crystal	space group	functional	equilibrium crystal shape (ECS) flatness
CsAsS6	Pmn21	r²SCAN+rVV10	1.03